DFT results

DFT-LDA predicts that CsRb4I5 in Immm has a unit cell volume of 936.2 Å³ and a number of atoms in the cell of 20.
DFT (PBEsol) gives monoclinic C$_{4}$Hf$_{3}$Mo$_{2}$ in C2/m a unit cell volume (Z = 2) of 224.6 Å³ and a volume per atom of 12.48 Å³.